Crystal  Symmetry  Case  Method  Remark  Result
rhombohedral Cu2MgSn3S8  R-3m  -  r²SCAN with spin–orbit coupling  The undoped crystal's own electrons and holes change the coefficient by 10 μV/K or more up to 10¹⁸ per cm³ at 600 K and up to 10¹⁹ at 900 K, and the second set's often at heavier doping and lower temperature too. Those values, of which some even have their sign reversed, hang on the gap, and on giving electrons and holes the same relaxation time. r2SCAN usually makes a gap too narrow. HSE06 gives these bands a gap of 1.40 eV  intrinsic a-axis conductivity normalised by the relaxation time τ at 600 K 0.0071 ×10¹⁸ per Ω m s; intrinsic a-axis conductivity normalised by the relaxation time τ at 900 K 0.17 ×10¹⁸ per Ω m s; c-axis electrical conductivity per relaxation time σ/τ of the undoped material at 600 K 0.0073 ×10¹⁸ per Ω m s; c-axis electrical conductivity per relaxation time σ/τ of the undoped material at 900 K 0.16 ×10¹⁸ per Ω m s
HfSiO4 glass  -  Y substituting for Hf, avg. over sites  DFT-HSE06  this method failed its lab check; a learned potential made the glass; the carrier often lies away from the defect  trap level E_t − E_v (0/-) 1.24 eV; trap depth E_c − E_t (0/-) 4.70 eV
trigonal Sr4Th8Sn3Bi4Sb5  P3m1  -  r²SCAN+rVV10  -  modulus of rigidity 33 GPa; Young's modulus 83 GPa
rock-salt NbC  Fm-3m  dilute Ca solute on Nb's site  DFT-r2SCAN  with a chemical potential of -1.29 eV for the replaced atom  solution energy relative to the elemental solute 0.60 eV
orthorhombic Tl2PO3  Pbca  -  DFT-r2SCAN  -  convex hull distance ΔE_hull 35 meV/atom; crystal binding energy relative to isolated atoms 4.32 eV/atom; theoretical density 7.18 g/cm3; spin-orbit-corrected formation energy per atom -1.587 eV/atom
SrSi7P10  P1  at 600 K  DFT-r2SCAN  -  lattice thermal conductivity (κ_l) along [100] 1.2 W/(m·K); κ_lat (b axis) 1.1 W/(m·K); c-axis lattice thermal conductivity 1.0 W/(m·K)
CuAu-ordered InAlAs2  -  -  r²SCAN with spin–orbit coupling  -  valence-band spin splitting Δ_v 0.00 meV; spin splitting of the conduction band 0.00 meV
rhombohedral NaCO3  R-3c  -  DFT-HSE06  -  lowest zone-center optical phonon frequency (negative if imaginary) 96.74 1/cm
orthorhombic Mo2O3F  Cmcm  -  r²SCAN+U  -  μ_0M 0.79 T; P(E_F) 100 %
monoclinic Sc3GaTe2  C2/m  -  DFT-r2SCAN  -  average partial charge on scandium by Bader partitioning 1.55 e; average partial charge on gallium by Bader partitioning -1.93 e; average partial charge on tellurium by Bader partitioning -1.35 e
LaNiAuSn2  P4/nmm  -  DFT-r2SCAN  -  modulus of rigidity 35.7 GPa; Young's modulus 95.5 GPa; negative ratio of transverse to axial strain 0.34; theoretical density 9.55 g/cm3; B 96.9 GPa; universal anisotropy index A^U 0.28
Ni(111) on Nb2O5(111) (B-type pentoxide structure)  -  -  r²SCAN+rVV10  -  interfacial spacing d 1.58 Å
calcium in silver at 400 K  -  -  DFT-r2SCAN  -  ΔG_seg (bulk → GB) -0.534 eV; segregation energy at the most favorable site -0.700 eV; solute-induced volume change ΔV per solute atom 10.426 Å³
PF3  Ama2  -  r²SCAN+D3(BJ)  doubtful  direction-averaged hole mass m_h (harmonic mean) 5.516 m0
trigonal Co15Pt5Cu3Ge  P-3m1  -  DFT-r2SCAN  the magnetic order is undecided  magnetic moment per atom 1.25 μB/atom
tetragonal Pt5GeSi  P4/mmm  -  DFT-r2SCAN  -  calculated electronic band gap 0.00 eV
tetragonal LaC2  I4/mmm  (101) surface, ending in half a plane of La over C  DFT-r2SCAN  -  azimuthally averaged tensile surface stress 0.1 N/m
orthorhombic La3Cu3Au  Imm2  -  DFT-r2SCAN  -  occupation n_5d per Au atom 9.6; Au 5d-band center vs. E_F (occupied states) -5.23 eV
orthorhombic YNiZn2  Cmcm  -  DFT-r2SCAN  -  real permittivity ε′ at 633 nm 1.1; imaginary part of the relative permittivity at 633 nm 17
Sr4Mo4O11  Pba2  -  DFT-r2SCAN  -  theoretical density 5.27 g/cm3; crystal binding energy relative to isolated atoms 5.46 eV/atom
Na4SrGe2Se6  C2  -  r²SCAN+rVV10  -  E_form -1.19 eV/atom
cubic Nb4Mn4Ni4Tl3Ga  P-43m  -  DFT-r2SCAN  not the ground state  density of states N(E) averaged over approximately E_F ± 0.4 eV 0.932 states/eV per atom; spin polarisation in the vicinity of the Fermi level -50.15 %; highest spin magnetic moment among all atomic sites 3.380 Bohr magnetons
tetragonal AgAu7Al2  I4/mmm  -  DFT-r2SCAN  -  cell volume per atom 18.0 Å3/atom
tetragonal CrIrPt2  P4/mmm  -  DFT-r2SCAN  -  real permittivity ε′ at 633 nm -5.8; imaginary part of the relative permittivity at 633 nm 28